First-principles data

1. Ge$_{2}$C [No. 156]: MACE-MPA-0 (machine-learned potential) unit cell volume (Z = 4) 182.6 Å³, volume per atom 15.21 Å³
2. zinc-blende BeSe [F-43m]: rev-vdW-DF2 cell volume 137.7 Å³, number of atoms in the cell 8
3. Sb$_{2}$TeSe$_{2}$ [No. 12]: PBEsol+D3 volume of the conventional unit cell 541.5 Å³, number of atoms in the cell 20
4. Cu$_{2}$GeS$_{3}$ [No. 44]: r²SCAN unit cell volume 219.6 Å³, number of atoms in the cell 12
5. Ca$_{2}$Au$_{2}$Ga$_{3}$Al [No. 8]: r²SCAN volume of the unit cell (16 atoms) 313.7 Å³, volume per atom 19.61 Å³
6. zinc-blende CdS [F-43m]: r²SCAN unit-cell volume 204.1 Å³, number of formula units Z 4
7. Nb12SeS3 [Fm-3]: GFN1-xTB (tight binding) unit cell volume (64 atoms) 1233 Å³
8. TlBiS$_{2}$ [No. 166]: r²SCAN unit cell volume (hexagonal axes, 12 atoms) 327.6 Å³